DFT (r2SCAN) predicts that CaAl<sub>2</sub>O<sub>4</sub> (space group P6<sub>3</sub>mc) has a static permittivity of 5.0.
DFT (r2SCAN) predicts that ScZr<sub>5</sub>Zn<sub>4</sub> (space group P4/mmm) has an electrons per atom (filled shells, Sc 3d) of 1.8, a band centre from the Fermi level (filled shells, Sc 3d) of -0.92 eV, an electrons per atom (filled shells, Zr 4d) of 3.4, a band centre from the Fermi level (filled shells, Zr 4d) of -1.59 eV, an electrons per atom (filled shells, Zn 3d) of 9.9 and a band centre from the Fermi level (filled shells, Zn 3d) of -7.33 eV.
DFT (r2SCAN) gives MgNi2Sn (space group Fm-3m) a superconducting temperature at other mu star (0.10) of 0.15 K and a superconducting temperature at other mu star (0.16) of 0.00 K.
DFT (r2SCAN) gives NdAgPb (space group P6<sub>3</sub>mc) a shear modulus of 37.8 GPa, a Young's modulus of 95.6 GPa, a Poisson ratio of 0.26, a density of 9.67 g/cm³, a hydrostatic bulk modulus of 66.1 GPa and a universal anisotropy index of 0.19.
r²SCAN+U predicts that SrCoO2F (space group P21/c) has a net moment of 0.00 μB/atom.
r²SCAN+rVV10 gives BaSr<sub>2</sub>SnS<sub>4</sub> (space group Imma) an electrons per atom (filled shells, Ba 5p) of 6.0, a band centre from the valence band top (filled shells, Ba 5p) of -12.02 eV, an electrons per atom (filled shells, Sn 5s) of 1.9, a band centre from the valence band top (filled shells, Sn 5s) of -5.10 eV, an electrons per atom (filled shells, Sn 5p) of 1.6 and an electrons per atom (filled shells, S 3p) of 5.3.
DFT (r2SCAN) gives Mg<sub>2</sub>Pd<sub>4</sub>In<sub>3</sub> (space group P-3m1) an electrons per atom (filled shells, Pd 4d) of 9.5, a band centre from the Fermi level (filled shells, Pd 4d) of -3.18 eV, an electrons per atom (filled shells, In 5s) of 1.2, a band centre from the Fermi level (filled shells, In 5s) of -6.28 eV, an electrons per atom (filled shells, In 5p) of 2.4 and a band centre from the Fermi level (filled shells, In 5p) of -3.42 eV.
r²SCAN+rVV10 shifted to the HSE06 gap gives FrSnSb (space group P63mc) a calculated onset above band gap of 0.08 eV, an onset of direct absorption at 10 per μm of 1.75 eV, a direct absorption at 589 nm of 25 per μm and an efficiency of an ideal solar cell 0.5 μm thick by direct absorption of 10.1 %.